Calculated properties

Compound, Space group, System, Theory, Remark, Number of unpaired spins in the +1 charge state (4f electrons not counted), Number of unpaired spins in the 0 charge state (4f electrons not counted)
CaBa2F6, "Immm, #71", neodymium on the calcium site (Nd_Ca), r²SCAN with HSE06 band edges, further charges may be stable, 0.00, 1